Calculated properties

HSE06 run on orthorhombic Pd4In (Imma, No. 74) finished: calculated bandgap energy = 0.0 eV
PBEsol run on orthorhombic TaTiCN (Imm2, No. 44) finished: Hill-averaged Poisson ratio = 0.259, polycrystalline longitudinal elastic wave velocity vl = 7.072 km/s, shear sound speed (polycrystalline) = 4.033 km/s, Debye temperature from elastic constants = 609.7 K
r²SCAN run on orthorhombic La4NiTi2N7 (Immm, No. 71) finished: formation energy = -1.5 eV per atom
r²SCAN run on cubic ErRuGa3 (Pm-3m, No. 221) finished: 400–700 nm absorption cross section per volume of a sphere in water in the small-particle limit = 13 μm²/μm³, 700–1350 nm absorption cross section per volume of a sphere in water in the small-particle limit = 4.7 μm²/μm³
r²SCAN run on Co2Pt (C2/m) finished: worst-axis resistivity scaling figure of merit ρ0 × λ = 10.4 ×10⁻¹⁶ Ω m², transport spin polarization = 57 %
r²SCAN run on orthorhombic SrGe5 (Imma, No. 74) finished: average volume of strontium atoms by Bader partitioning = 20.0 Å3, average volume of germanium atoms by Bader partitioning = 22.8 Å3
r²SCAN run on Rh3PtBi4 (P2/m) finished: C11 = 210 GPa, C12 = 90.6 GPa, C13 = 90.9 GPa, C22 = 164 GPa, C23 = 105 GPa, C33 = 165 GPa
r2SCAN+U run on Ba2Mn(AsO4)2 (P-1) finished: average net Bader charge per Ba atom = 1.67 e, average net Bader charge per Mn atom = 1.55 e, average net Bader charge per As atom = 2.78 e, average net Bader charge per O atom = -1.31 e
HSE06 run on Sr2CaNP (Imma), on the lattice of Sr2CaNAs finished: calculated bandgap energy = 1.3 eV
r²SCAN run on tetragonal Ni4Rh (I4/mmm, No. 139) finished: unscreened intraband plasma energy = 6.91 eV, lowest principal unscreened plasma frequency = 6.30 eV, localised surface plasmon Q factor (−ε1/ε2) for 633 nm light = 0.73, solar absorptivity of the opaque material = 25 %, daylight transmission at 10 nm thickness = 17 %, hyperbolic bandwidth = 0.00 eV
PBEsol run on trigonal ZrTa2Pt2Se10 (P3m1, No. 156), Bi substitutional on Pt (Bi_Pt) (site 2 of 2), substitution level 1/6 (remark: doubtful: it includes the strain energy of another functional's geometry) finished: substitution energy E_sub = 1.3 eV
r2SCAN+rVV10 run on monoclinic C10H14Cl4 (P21, No. 4) finished: electron effective mass me* along the a direction = 2.1 m_0, me* along b = 6.0 m_0, effective electron mass along c* = 22 m_0
r²SCAN run on tetragonal CaIrPdGa2 (P4/nmm, No. 129) finished: number of electrons in occupied 5d states per Ir atom = 8.3, mean energy of the filled iridium 5d states measured from the Fermi level = -2.61 eV, number of electrons in occupied 4d states per Pd atom = 9.3, mean energy of the filled palladium 4d states measured from the Fermi level = -3.52 eV, number of electrons in occupied 4s states per Ga atom = 1.3, mean energy of the filled gallium 4s states measured from the Fermi level = -6.90 eV
r²SCAN run on K3NpF6 (P21/c) finished: energy above hull (E_hull) = 44 meV atom⁻¹, cohesive energy of the solid = 4.62 eV per atom, calculated density = 3.97 g/cc, ΔEf with SOC = -3.373 eV per atom
r2SCAN+rVV10 run on monoclinic K2Tl2SnBr6 (C2/m, No. 12) finished: number of electrons in occupied 3p states per K atom = 6.0, occupied K 3p band center relative to the valence band maximum = -12.86 eV, number of electrons in occupied 6s states per Tl atom = 2.0, occupied Tl 6s band center relative to the valence band maximum = -3.99 eV, number of electrons in occupied 6p states per Tl atom = 0.8, number of electrons in occupied 5s states per Sn atom = 1.9
r²SCAN run on orthorhombic Ba8Ag3Au2 (Cmmm, No. 65) finished: Ba–Au nearest-neighbor distance = 3.42 Å, Ba–Ag nearest-neighbor distance = 3.48 Å